Calculated properties

Nb₂CSb (space group R3m) / rev-vdW-DF2 / density ρ: 8.39 g cm⁻³ / signed distance to the hull of all other phases (positive above): 90 meV atom⁻¹ / electronic density of states at the Fermi level N(E_F): 0.72 per eV per atom
Sc₂Mg₂Co (space group I4/mmm) / r²SCAN / density ρ: 3.25 g cm⁻³ / signed distance to the hull of all other phases (positive above): -10 meV atom⁻¹ / cohesion energy: 3.43 eV/atom / electronic density of states at the Fermi level N(E_F): 0.28 per eV per atom
Mg₁₀P₄N₁₃F (space group Cm) / r²SCAN+rVV10 / density ρ: 3.08 g cm⁻³ / signed distance to the hull of all other phases (positive above): 54 meV atom⁻¹ / cohesion energy: 4.66 eV/atom
AuGe (space group Cmmm) / r²SCAN / density ρ: 10.96 g cm⁻³ / signed distance to the hull of all other phases (positive above): 36 meV atom⁻¹ / cohesion energy: 3.59 eV/atom / electronic density of states at the Fermi level N(E_F): 0.17 per eV per atom
CaGeBi₂ (space group I4̄2d) / r²SCAN+rVV10 / density ρ: 6.62 g cm⁻³ / signed distance to the hull of all other phases (positive above): 310 meV atom⁻¹ / cohesion energy: 3.01 eV/atom / electronic density of states at the Fermi level N(E_F): 0.15 per eV per atom
Au5Ge3F (space group P1) / r²SCAN / density ρ: 11.89 g cm⁻³ / signed distance to the hull of all other phases (positive above): 49 meV atom⁻¹ / cohesion energy: 3.61 eV/atom / electronic density of states at the Fermi level N(E_F): 0.18 per eV per atom
Hf3TaAl2C2 (space group P-3m1), P-3m1 order with 0% unlike pairs / r²SCAN / density ρ: 10.38 g cm⁻³ / mean distance to the closest neighbouring atom: 2.409 Å / unit cell dimension a: 3.214 Å / c: 28.41 Å
La₅Sb₂Te (space group P4/mmm) / r²SCAN / density ρ: 6.57 g cm⁻³ / signed distance to the hull of all other phases (positive above): 25 meV atom⁻¹ / cohesion energy: 4.62 eV/atom / electronic density of states at the Fermi level N(E_F): 0.72 per eV per atom
Ti₃Ga₂O (space group P4₁32) / r²SCAN / density ρ: 6.25 g cm⁻³ / cohesion energy: 5.09 eV/atom / electronic density of states at the Fermi level N(E_F): 0.225 per eV per atom
Mo₃Te₄S₂ (space group P3m1) / r²SCAN+rVV10 / density ρ: 6.76 g cm⁻³
glassy Se-Si (28 at.% Si, balance Se) / r²SCAN+rVV10 (remark: a learned potential made the glass) / density ρ: 3.472 g cm⁻³ / Young's modulus: 12.759 GPa / average number of nearest neighbors per atom: 2.563 / average bond length d_avg: 2.300 Å / formation energy relative to the pure elements: -0.334 eV/atom
Th3As2N2 (space group R-3m) / r²SCAN / density ρ: 9.18 g cm⁻³ / cohesion energy: 6.55 eV/atom
glassy Se-Ge-Ga (20 at.% Ge and 15 at.% Ga, balance Se) / r²SCAN+rVV10 (remark: a learned potential made the glass) / density ρ: 4.40 g cm⁻³
ScAsTe (space group Pnma) / r²SCAN / density ρ: 6.09 g cm⁻³ / signed distance to the hull of all other phases (positive above): 53 meV atom⁻¹ / cohesion energy: 4.16 eV/atom
amorphous Zr41Be23Ti14Cu12Ni10 / r²SCAN (remark: a learned potential made the glass) / density ρ: 6.05 g cm⁻³
LaCoPb₆ (space group P4/mmm) / r²SCAN / density ρ: 10.13 g cm⁻³ / mean distance to the closest neighbouring atom: 2.974 Å / unit cell dimension a: 4.640 Å / c: 10.97 Å / d_avg (Pb site to first-shell neighbours): 3.194 Å
Ba₃(BO₃)As (space group P6₃/mmc) / r²SCAN / density ρ: 4.91 g cm⁻³ / signed distance to the hull of all other phases (positive above): -42 meV atom⁻¹ / cohesion energy: 5.50 eV/atom
PbSe2 (space group P-3m1) / r²SCAN+rVV10 / density ρ: 7.79 g cm⁻³ / cohesion energy: 3.00 eV/atom / electronic density of states at the Fermi level N(E_F): 0.601 per eV per atom
Au₃Sn (space group I4/mmm) / r²SCAN (remark: elastically unstable) / density ρ: 15.5 g cm⁻³
In₄B (space group R3̄) / r²SCAN / density ρ: 6.59 g cm⁻³ / cohesion energy: 3.08 eV/atom / electronic density of states at the Fermi level N(E_F): 0.31 per eV per atom
amorphous Fe50B26Co24 / r²SCAN (remark: a learned potential made the glass) / density ρ: 7.54 g cm⁻³
Sr₂ZnSn₃ (space group P6₃/mmc) / r²SCAN / density ρ: 5.42 g cm⁻³ / signed distance to the hull of all other phases (positive above): -4 meV atom⁻¹ / cohesion energy: 3.09 eV/atom / electronic density of states at the Fermi level N(E_F): 0.07 per eV per atom
Na₈Be₆Si₄₁ (space group Pmm2) / r²SCAN / density ρ: 2.19 g cm⁻³ / cohesion energy: 4.00 eV/atom / electronic density of states at the Fermi level N(E_F): 0.114 per eV per atom
LaHgAl (space group C2/m) / r²SCAN / density ρ: 8.03 g cm⁻³ / signed distance to the hull of all other phases (positive above): -2 meV atom⁻¹ / cohesion energy: 3.23 eV/atom / electronic density of states at the Fermi level N(E_F): 0.46 per eV per atom
melt-quenched amorphous Fe-Co-B-Si (30 at.% Co, 12 at.% B and 9 at.% Si, balance Fe) / r²SCAN (remark: a learned potential made the glass) / density ρ: 7.510 g cm⁻³ / average number of nearest neighbors per atom: 12.305 / average bond length d_avg: 2.490 Å / formation energy relative to the pure elements: -0.029 eV/atom
C₈H₉BCuF₆N₄ (space group P4/nbm) / r²SCAN+rVV10 / density ρ: 1.93 g cm⁻³
TlLaSe₂ (space group Fd3̄m) / r²SCAN+rVV10 / density ρ: 6.60 g cm⁻³ / signed distance to the hull of all other phases (positive above): 10 meV atom⁻¹ / cohesion energy: 4.63 eV/atom
ScHf₂N₃ (space group P3̄m1) / r²SCAN / density ρ: 10.69 g cm⁻³ / signed distance to the hull of all other phases (positive above): 12 meV atom⁻¹ / electronic density of states at the Fermi level N(E_F): 0.24 per eV per atom
amorphous Al54Y31Si15 oxide / r²SCAN+rVV10 (remark: a learned potential made the glass) / density ρ: 3.766 g cm⁻³ / Young's modulus: 123.969 GPa / average cation coordination: 5.081 / average bond length d_avg: 1.994 Å / formation energy relative to the pure elements: -3.402 eV/atom
SrRuO₅ (space group P2₁/c) / r²SCAN / density ρ: 4.22 g cm⁻³ / signed distance to the hull of all other phases (positive above): 38 meV atom⁻¹ / cohesion energy: 4.70 eV/atom
BeCdSiO₄ (space group I4̄) / HSE06 / density ρ: 4.450 g cm⁻³ / mean distance to the closest neighbouring atom: 1.710 Å / unit cell dimension a: 4.691 Å / c: 7.242 Å / average distance from the Si site to its 4 nearest neighbors: 1.632 Å
Ta3AlC2 (space group R3m) / r²SCAN / density ρ: 12.43 g cm⁻³ / signed distance to the hull of all other phases (positive above): 9 meV atom⁻¹ / cohesion energy: 7.76 eV/atom / electronic density of states at the Fermi level N(E_F): 0.06 per eV per atom [lab value: Ta3AlC2 (P63/mmc): density = 12.2 g/cm³ (theoretical density from lattice parameters)]